First-principles data

NiO2 (P2/m) | DFT (r2SCAN) | shear modulus G: 94 GPa | E: 237 GPa
TaZr<sub>5</sub> (Cm, No. 8) | DFT (r2SCAN) | C<sub>11</sub>: 149 GPa | C<sub>12</sub>: 87.8 GPa | C<sub>13</sub>: 69.5 GPa | C<sub>22</sub>: 125 GPa | C<sub>23</sub>: 90.6 GPa | C<sub>33</sub>: 140 GPa
Zn<sub>3</sub>AgKO<sub>4</sub> (Cm, No. 8), +2.4% biaxial strain parallel to (010) | hybrid DFT (HSE06) | unit-cell edge length a: 12.28 Å | b: 3.270 Å | lattice parameter c: 8.674 Å | mass density: 5.318 g/cc | mean NN distance: 2.071 Å | shortest bond length from Ag to its first coordination sphere: 2.236 Å
Ca3Be2Si4 (P-62m) | DFT (r2SCAN) | average volume per atom: 19.4 Å³ per atom
BeMgSiO<sub>4</sub> (Pnma, No. 62) | DFT (r2SCAN) | calculated energy band gap: 5.56 eV
MnLaSbO (P4/nmm, No. 129), (101) surface plane, outermost layer Sb, subsurface MnO | DFT (r2SCAN) | γ<sub>surf</sub>: 0.89 J/m²
LaIrIn4 (Cmcm) | DFT (r2SCAN) | product of resistivity and electron mean free path along the least favourable axis: 34.8 ×10⁻¹⁶ Ω m²
La2MoO6 (I41/acd), Mo on La's site | r2SCAN with HSE06 band edges | (+3/+2) CTL above the VBM: 2.45 eV | (+3/+2) CTL below the CBM: 1.55 eV | (+2/+1) CTL above the VBM: 2.49 eV | (+2/+1) CTL below the CBM: 1.51 eV | (+1/0) CTL above the VBM: 3.37 eV | (+1/0) CTL below the CBM: 0.63 eV